Calculated properties

AgCeCl8K2 [P-1] was studied in r²SCAN+rVV10, where its E_form equals -1.8 eV/atom.